TaW2Co in Fm-3m by PET-OMat-S (machine-learned potential) (remark: not the ground state) => cell volume V (Z = 4) 246.0 Å³
Pt2Ti2SiGe in P4mm by GGA-PBEsol => cell volume 92.03 Å³, number of formula units Z 1, volume per atom 15.34 Å³
Ca5Mn4O10 in C2 by r2SCAN+U => unit cell volume 487.9 Å³, number of atoms in the cell 38
Cs2SrF4 in I4/mmm by r²SCAN => unit cell volume 334.9 Å³, number of atoms in the cell 14